DFT results

Eu₃H₄O₅ [P-3m1] by r2SCAN+rVV10 -> mean net atomic charge of Eu from Bader analysis 1.58 e, mean net atomic charge of O from Bader analysis -1.38 e, mean net atomic charge of H from Bader analysis 0.54 e
As₃La₂PPt₄ [P-4m2] by r²SCAN -> mean net atomic charge of La from Bader analysis 1.68 e, mean net atomic charge of Pt from Bader analysis -0.72 e, mean net atomic charge of As from Bader analysis -0.09 e, mean net atomic charge of P from Bader analysis -0.23 e
MgZnAl3 [P21/m] by r²SCAN -> mean net atomic charge of Mg from Bader analysis 1.54 e, mean net atomic charge of Zn from Bader analysis -1.42 e, mean net atomic charge of Al from Bader analysis -0.04 e
Ga₄Rh₄Sr₃ [I-43m] by r²SCAN -> mean net atomic charge of Sr from Bader analysis 1.36 e, mean net atomic charge of Rh from Bader analysis -0.94 e, mean net atomic charge of Ga from Bader analysis -0.08 e
La₂Rh [Pnma] by r²SCAN -> mean net atomic charge of La from Bader analysis 1.03 e, mean net atomic charge of Rh from Bader analysis -2.05 e
CrPd2Pt [P4/mmm] by r²SCAN -> mean net atomic charge of Cr from Bader analysis 1.09 e, mean net atomic charge of Pd from Bader analysis -0.23 e, mean net atomic charge of Pt from Bader analysis -0.63 e
Pd₄RhY₅ [P4/mmm] by r²SCAN -> mean net atomic charge of Y from Bader analysis 1.64 e, mean net atomic charge of Rh from Bader analysis -1.75 e, mean net atomic charge of Pd from Bader analysis -1.62 e
LaO₁₂P₄Rb [P2₁] by r²SCAN -> mean net atomic charge of Rb from Bader analysis 0.90 e, mean net atomic charge of La from Bader analysis 2.39 e, mean net atomic charge of P from Bader analysis 3.88 e, mean net atomic charge of O from Bader analysis -1.57 e
Ti5Mn4Al [P4/mmm] by r²SCAN -> mean net atomic charge of Ti from Bader analysis 1.09 e, mean net atomic charge of Mn from Bader analysis -1.18 e, mean net atomic charge of Al from Bader analysis -0.75 e
Rh₃Sc₅ [Cmmm] by r²SCAN -> mean net atomic charge of Sc from Bader analysis 1.38 e, mean net atomic charge of Rh from Bader analysis -2.30 e
V2WO6 [P42/mnm] by r2SCAN+U -> mean net atomic charge of V from Bader analysis 2.01 e, mean net atomic charge of W from Bader analysis 3.23 e, mean net atomic charge of O from Bader analysis -1.21 e
Li₃N₄NbSr₂ [Pnnm] by r²SCAN -> mean net atomic charge of Li from Bader analysis 0.86 e, mean net atomic charge of Sr from Bader analysis 1.44 e, mean net atomic charge of Nb from Bader analysis 2.15 e, mean net atomic charge of N from Bader analysis -1.90 e
Ga₂Rh₅Y₃ [P4/mbm] by r²SCAN -> mean net atomic charge of Y from Bader analysis 1.69 e, mean net atomic charge of Rh from Bader analysis -1.11 e, mean net atomic charge of Ga from Bader analysis 0.25 e
GaRh₄Zn₃ [I4/mmm] by r²SCAN -> mean net atomic charge of Rh from Bader analysis -0.52 e, mean net atomic charge of Zn from Bader analysis 0.48 e, mean net atomic charge of Ga from Bader analysis 0.64 e
BGa₂Ni₈ [Immm] by r²SCAN -> mean net atomic charge of Ni from Bader analysis -0.08 e, mean net atomic charge of Ga from Bader analysis 0.39 e, mean net atomic charge of B from Bader analysis -0.13 e
Ni₂SnTi₂ [P4₂/mnm] by r²SCAN -> mean net atomic charge of Ti from Bader analysis 1.36 e, mean net atomic charge of Ni from Bader analysis -1.14 e, mean net atomic charge of Sn from Bader analysis -0.44 e
As₆Ba₃Ce₂Th [C2/m] by r2SCAN+rVV10 -> mean net atomic charge of Ba from Bader analysis 1.32 e, mean net atomic charge of Ce from Bader analysis 1.68 e, mean net atomic charge of Th from Bader analysis 2.00 e, mean net atomic charge of As from Bader analysis -1.55 e
Eu₄F₁₀Rb [I4/mmm] by r²SCAN -> mean net atomic charge of Rb from Bader analysis 0.90 e, mean net atomic charge of Eu from Bader analysis 1.87 e, mean net atomic charge of F from Bader analysis -0.84 e
Y₃Zn [Immm] by r²SCAN -> mean net atomic charge of Zn from Bader analysis -1.99 e
Ca₃In₂Rh [C2/c] by r²SCAN -> mean net atomic charge of Ca from Bader analysis 1.28 e, mean net atomic charge of Rh from Bader analysis -1.52 e, mean net atomic charge of In from Bader analysis -1.15 e
Rb₂SSiTe₂ [P-1] by r2SCAN+rVV10 -> mean net atomic charge of Rb from Bader analysis 0.80 e, mean net atomic charge of Si from Bader analysis 1.71 e, mean net atomic charge of Te from Bader analysis -0.95 e, mean net atomic charge of S from Bader analysis -1.42 e
Hg₂MgY [Fm-3m] by r²SCAN -> mean net atomic charge of Y from Bader analysis 1.65 e, mean net atomic charge of Mg from Bader analysis 1.52 e, mean net atomic charge of Hg from Bader analysis -1.58 e
Al₈RhY₂ [P4/mmm] by r²SCAN -> mean net atomic charge of Y from Bader analysis 1.30 e, mean net atomic charge of Rh from Bader analysis -4.41 e, mean net atomic charge of Al from Bader analysis 0.23 e
I₅PY₄ [C2/m] by r2SCAN+rVV10 -> mean net atomic charge of Y from Bader analysis 1.62 e, mean net atomic charge of P from Bader analysis -2.50 e, mean net atomic charge of I from Bader analysis -0.79 e